Computed values

According to r2SCAN, Au2PdF8 (P2_1/c) (600 K) has a single-grain lattice thermal conductivity κ_l (a axis, 100 nm grain) of 0.49 W m⁻¹ K⁻¹, a lattice thermal conductivity κ_L of an individual 100 nm crystallite along the b axis of 1.2 W m⁻¹ K⁻¹ and a κ_L ∥ c (within one 100 nm grain) of 0.97 W m⁻¹ K⁻¹.
According to r2SCAN, BaScS2F (P4/mmm) (at 600 K) has a single-grain lattice thermal conductivity κ_l (a axis, 100 nm grain) of 1.8 W m⁻¹ K⁻¹, a lattice thermal conductivity κ_L of an individual 100 nm crystallite along the b axis of 1.8 W m⁻¹ K⁻¹ and a κ_L ∥ c (within one 100 nm grain) of 2.6 W m⁻¹ K⁻¹.
At the r2SCAN level, BeZnSe2 (P-4m2) (600 K) shows a single-grain lattice thermal conductivity κ_l (a axis, 100 nm grain) of 7.0 W m⁻¹ K⁻¹, a lattice thermal conductivity κ_L of an individual 100 nm crystallite along the b axis of 7.0 W m⁻¹ K⁻¹ and a κ_L ∥ c (within one 100 nm grain) of 4.6 W m⁻¹ K⁻¹.
At the r2SCAN level, Ba3MgRh2O9 (P63/mmc) (at 600 K) shows a single-grain lattice thermal conductivity κ_l (a axis, 100 nm grain) of 1.6 W m⁻¹ K⁻¹, a lattice thermal conductivity κ_L of an individual 100 nm crystallite along the b axis of 1.6 W m⁻¹ K⁻¹ and a κ_L ∥ c (within one 100 nm grain) of 1.7 W m⁻¹ K⁻¹.